Simulation summary

r2SCAN gives amorphous Nb2O5/GeO2-doped TiO2 (11.1 mol% Nb2O5 and 5.6 mol% GeO2) (remark: a learned potential made the glass) a static dielectric constant of 24.828. r2SCAN gives UVSe3 (space group Pnma) an elastic constant (C11) of 155 GPa, an elastic constant (C12) of 55.5 GPa, an elastic constant (C13) of 59.3 GPa, an elastic constant (C22) of 120 GPa, an elastic constant (C23) of 43.8 GPa and an elastic constant (C33) of 94.1 GPa. vdW-DF-cx predicts that AgTi4 (space group I4/mmm) has a volume of 16.6 Å³ per atom. r2SCAN predicts that orthorhombic Ca3Ni2Zn9 (space group Immm) has a resistivity times mean free path along worst axis of 19.6 ×10⁻¹⁶ Ω m². r2SCAN gives orthorhombic Fe2CoAl2B2 (space group Cmmm) a plasma frequency of 2.93 eV, a rms Fermi velocity of 3.45 ×10⁵ m/s, a resistivity times mean free path of 20.9 ×10⁻¹⁶ Ω m², a lowest plasma frequency of 2.36 eV, a highest plasma frequency of 3.72 eV and a resistivity times mean free path along best axis of 13.1 ×10⁻¹⁶ Ω m². r2SCAN predicts that a (10-11)-oriented Laves phase U2Fe3Ge surface (top layer a half layer of U, then 2 Fe) has a work function of 3.77 eV. r2SCAN gives MgZnTe2 (space group Cm) a powder d of 14.2 pm/V, a largest d with pump and harmonic polarised alike of 29.5 pm/V and a Miller ratio of 0.100 pm/V. r2SCAN predicts that monoclinic BaAs2 (space group Pc) has a shear modulus of 19 GPa and a Young's modulus of 46 GPa. r2SCAN+rVV10 gives monoclinic Cs2GeOS2 (space group C2/m) an electron mass (at 15° from c) of 0.35 m_e, an electron mass (at 15° from the normal to the bc plane) of 0.45 m_e and an electron mass (along b) of 0.71 m_e. r2SCAN predicts that rhombohedral Y2MgHfO6 (space group R3) has an electron density of states mass of 0.67 m_e, an effective density of conduction states at 300 K of 1.4e+19 per cm³, a distance to the next conduction band of 0.77 eV, a hole mass of 6.8 m_e, a hole density of states mass of 18 m_e and an effective density of valence states at 300 K of 1.9e+21 per cm³. r2SCAN+SOC gives monoclinic Fe2Co8Ni (space group C2/m) an orbital moments (spins along b, Ni) of 0.040 μB. r2SCAN+rVV10 predicts that a (011)-oriented orthorhombic SrLaAuTe2S surface (space group Cmcm) (top layer Au (out of AuTe), then Te (out of AuTe) and S, from the bulk band edges) has a surface electron affinity of 4.32 eV.